Computed values

crystal	symmetry	case	functional	remark	result
cubic PtIn2(111)/cubic aluminum antimonide (111)B Schottky contact, lattice match 2	-	-	r2SCAN+rVV10 with HSE06 band edges	this method failed a lab check: a barrier's change between two metals on one substrate	n-type Schottky barrier 1.41 eV; p-type Schottky barrier 0.142 eV
BaCa2Sb2	P-3m1	-	derived from diffusion Monte Carlo on cohesion (with LDA's fixed nodes) and from the RPA on formation and cohesion (on r2SCAN's orbitals)	-	RPA underbinding in the cohesive energy 0.13 eV per atom
Sr2Si5N8	Cc	temperature: 300	DFT (r2SCAN)	-	Γ_4ph/Γ_total of heat-carrying phonons at room temperature (r2SCAN, BTE) 3.5 %; phonon mean free path at which the normalized cumulative κ_L reaches 0.5 (BTE with r2SCAN, T = 300 K) 173.1 nm
FeOF	P42/m	-	r2SCAN+U	-	bulk modulus divided by modulus of rigidity 2.20; longitudinal elastic wave velocity (v_l) 7.15 km/s; transverse elastic wave velocity v_t 3.80 km/s; mean sound velocity v_m 4.25 km/s; Debye temp. 570 K; minimum lattice thermal conductivity 1.7 W m⁻¹ K⁻¹
CuInTe2	Pmn21	-	r2SCAN+rVV10	-	imaginary dielectric function ε_2 (interband only) at 0.5 eV 2.5; imaginary dielectric function ε_2 (interband only) at 0.75 eV 3.3; imaginary dielectric function ε_2 (interband only) at 1 eV 5.3; imaginary dielectric function ε_2 (interband only) at 1.25 eV 9.1; imaginary dielectric function ε_2 (interband only) at 1.5 eV 13; imaginary dielectric function ε_2 (interband only) at 2 eV 7.9
Dy2VO5	P21/c	-	r2SCAN+U	-	46 component of the elastic stiffness tensor in Voigt notation 3.1 GPa
MgBeS2	I-42d	holes	r2SCAN+SOC	-	300 K Seebeck coefficient when doped to 1e+18 carriers per cubic centimeter 594 uV/K; 300 K Seebeck coefficient when doped to 1e+19 carriers per cubic centimeter 400 uV/K; 300 K Seebeck coefficient when doped to 1e+20 carriers per cubic centimeter 225 uV/K; 300 K Seebeck coefficient when doped to 1e+21 carriers per cubic centimeter 95 uV/K
CuAu3Ag8	C2/m	-	MACE-MPA-0 (machine-learned potential)	-	average volume per atom 17.5 A^3/atom
ZrNbSe2	P-6m2	-	DFT (r2SCAN)	-	net spin moment 0.00 Bohr magnetons per atom
RbGeH3	P21/m	-	hybrid DFT (HSE06)	-	crystallographic density D_x 2.748 g/cc; average distance from each atom to its closest neighbor 1.890 Å; a-axis lattice constant 5.007 Å; length of lattice vector b 5.659 Å; lattice constant c 7.297 Å; conventional-cell β 109.7 degrees
YCuZnP2	P3m1	-	DFT (r2SCAN)	without LO-TO splitting	highest-frequency Γ mode without LO–TO splitting 339 cm-1
melilite-type Pr2Be2GeO7	-	-	DFT (r2SCAN)	-	electron DOS mass m_de 0.54 m_0; conduction band effective density of states N_c at room temperature 9.9e+18 cm^-3; energy separation between the two lowest conduction bands 0.53 eV; hole eff. mass 7.9 m_0; hole density-of-states effective mass 5.5 m_0; N_V (300 K) 3.2e+20 cm^-3
Ba(PF6)2	P1	-	r2SCAN+rVV10	-	hole effective mass at 7° from the normal to the ab plane 20 m_0
Mg2HgS2Te	Imm2	-	DFT (PBEsol)	-	bulk modulus B 49 GPa
amorphous 53HfO2–47MgO (mol%)	-	-	r2SCAN+rVV10	a learned potential made the glass	glass-limit thermal conductivity at room temperature from Cahill's formula 1.0 W m⁻¹ K⁻¹; Cahill-Pohl minimum thermal conductivity at high temperature 1.2 W m⁻¹ K⁻¹; v_L 5.32 km/s; shear wave velocity 2.79 km/s
Ba2RhPtSn4	Amm2	-	DFT (r2SCAN)	-	colour parameter L* 69; a* (CIELAB colour) 1; CIELAB b* (+ yellow, − blue) -1; CIELAB chroma C* 2